First-principles data

fcc Ca (space group Fm-3m)
functional: r²SCAN
E_f: 0.0 eV/atom

Zn3BeS4 (space group I-42m), temperature: 300
functional: r²SCAN
κL along the highest-κ direction at 300 K (r2SCAN, BTE): 19.74 W/mK
direction-averaged phonon thermal conductivity of the isotopically pure crystal at 300 K from the Boltzmann transport equation with r2SCAN: 20.14 W/mK
4-phonon to total scattering rate ratio for heat-carrying modes (phonon BTE, r2SCAN, 300 K): 9.2 %
phonon mean free path at 50% cumulative lattice thermal conductivity at 300 K (BTE, r2SCAN): 242.7 nm
lattice thermal conductivity along the a axis at 300 K from the Boltzmann transport equation with r2SCAN: 18.53 W/mK
lattice thermal conductivity along the b axis at 300 K (BTE, r2SCAN): 18.53 W/mK

stannite Cu2HgGeS4 (space group No. 121), germanium monovacancy (V_Ge), in the growth environment that most promotes this defect
functional: r2SCAN with HSE06 band edges
remark: further charges may be stable
formation energy E_f of the defect with charge -4 for a Fermi level at the top of the valence band: 7.36 eV

BaPdCuP2 (space group No. 119)
functional: r²SCAN
average Bader volume per Ba atom: 22.5 Å^3
average Bader volume per Pd atom: 18.1 Å^3
average Bader volume per Cu atom: 13.4 Å^3
average Bader volume per P atom: 19.4 Å^3